Calculated properties

Compound & Space group & System & Functional & Result \\
\hline
As1 Ga1 S1 Zn1 & R3m & - & r2SCAN+rVV10 & crystal density 4.78 g cm⁻³; decomposition energy (negative if stable) 36 meV/atom; E_coh 3.38 eV atom⁻¹ \\
La1 Sn6 Y1 & P4/mmm & - & DFT-r2SCAN & density of states at the Fermi energy including spin-orbit interaction 0.64 per eV per atom \\
CrGeSbO6 & P-421m & (100) surface & r2SCAN+U & surface formation energy 1.3 J/m² \\
Cu1 Ge2 Pt1 Sr1 & I4̄m2 & - & DFT-r2SCAN & Drude plasma frequency 5.36 eV; √⟨v_F²⟩ 6.79 ×10⁵ m/s; ρ_0 × λ 12.4 ×10⁻¹⁶ Ω m²; lowest Drude plasma frequency 5.25 eV; maximum plasma energy ħω_p 5.58 eV; resistivity × MFP along the best axis 12.0 ×10⁻¹⁶ Ω m² \\